DFT results

With LDA, we obtain for a neutral C interstitial in C15 ScAl2 in Fd-3m (24-atom cell, Sc-rich) (remark: doubtful: it includes the strain energy of another functional's geometry) a formation energy of 1.40 eV.
With optB86b-vdW, we obtain for a neutral Hf vacancy (6-fold site) in Hf2Pd in Fd-3m (24-atom cell, Pd-rich) (remark: doubtful: it includes the strain energy of another functional's geometry) a formation energy of 1.97 eV.
With r2SCAN+rVV10, we obtain for a neutral indium self-interstitial in In5AlN5As in P3m1, No. 156 (supercell size: 36 atoms, reference: pure elements) a formation energy of 1.06 eV.
With r2SCAN, we obtain for a neutral O vacancy in Ag3Ir4O14 in R-3m (O-rich) a formation energy of 0.94 eV.
Calculations on a neutral N vacancy in Sc5Hf3N8 in R-3m (site 6c at 0 0 0.25, N-rich) with r2SCAN yield a formation energy of 4.53 eV.
Calculations on a neutral vacant platinum site (11-fold site) in Pt4Sn intermetallic in C2/c, No. 15 (30-site supercell, μ_Pt at the Pt-rich limit) with HSE06 (remark: doubtful: it includes the strain energy of another functional's geometry) yield a formation energy of 1.29 eV.
With MACE-MPA-0 (machine-learned potential), we obtain for a neutral vacant silicon site (4-fold site) in lanthanum platinum indium silicide La2Pt4InSi3 in P-4m2, No. 115 (supercell size: 30 atoms, reference: pure elements) a formation energy of 1.18 eV.
With HSE06, we obtain for a neutral vacant arsenic site (site 2 of 3) in zirconium copper arsenide Zr2CuAs4 in P-4m2, No. 115 (supercell size: 28 atoms, reference: pure elements) (remark: doubtful: it includes the strain energy of another functional's geometry) a formation energy of 0.48 eV.
Calculations on a neutral vacant oxygen site in thallium titanium oxide Tl2Ti2O5 in C2/m, No. 12 (under oxygen-rich conditions) with HSE06 yield a formation energy of 4.46 eV.
Calculations on a neutral molybdenum-on-nickel antisite defect (site 2 of 2) in MoPtNi2 intermetallic in Pnma, No. 62 (supercell size: 32 atoms, reference: pure elements) with r2SCAN yield a formation energy of 0.56 eV.
With r2SCAN+D3(BJ)-ATM, we obtain for a neutral vacant zinc site (site 5 of 5) in CdZn5SSe5 in Cm, No. 8 (supercell size: 36 atoms, reference: pure elements) a formation energy of 3.83 eV.
Calculations on a neutral calcium self-interstitial in calcium lanthanum aluminum silicide CaLaAl2Si2 in P-3m1, No. 164 (supercell size: 24 atoms, reference: pure elements) with r2SCAN yield a formation energy of 2.44 eV.
Calculations on a neutral vacant antimony site in Ag3SbTe4 in C2/m, No. 12 (under antimony-rich conditions) with r2SCAN+rVV10 yield a formation energy of 0.99 eV.
With r2SCAN, we obtain for a neutral vacant fluorine site in BaSbF5 in Pbcm, No. 57 (Wyckoff 4d, x = 0.12, y = 0.2, z = 0.25, fluorine-rich growth conditions) a formation energy of 5.23 eV.
Calculations on a neutral vacant cadmium site (next to 4 Te) in Cd3Hg3S2Te4 in Pm, No. 6 (supercell size: 24 atoms, reference: pure elements) with r2SCAN (remark: doubtful) yield a formation energy of 2.28 eV.
With r2SCAN+rVV10, we obtain for a neutral vacant lanthanum site in lanthanum arsenide La4As3 in I-43d, No. 220 (under lanthanum-rich conditions) a formation energy of 2.01 eV.